Simulation summary

Crystal & Symmetry & Functional & Neel temperature [K] & Mean field temperature [K] & Curie Weiss temperature [K] & Magnon bandwidth [meV] & Fastest magnon speed [km/s] & Slowest magnon speed [km/s] \\
\hline
trigonal SrRhRuO$_{6}$ & #149 & DFT (r2SCAN) & 284 & 532 & -445 & 290 & 28 & 7.1 \\
tetragonal Ti$_{2}$Fe$_{2}$Co$_{2}$InAl & #115 & DFT (r2SCAN) & 702 & 846 & -28 & 652 & 99 & 75 \\
triclinic Co(AsF$_{6}$)$_{2}$ & #2 & r2SCAN+U+rVV10 & 1.3 & 2.8 & -3.1 & 0.50 & 0.35 & 0.03 \\
orthorhombic Mn(N$_{2}$H$_{4}$)(SO$_{4}$) & #56 & DFT (r2SCAN) & 14 & 22 & -25 & 2.4 & 1.5 & 0.69 \\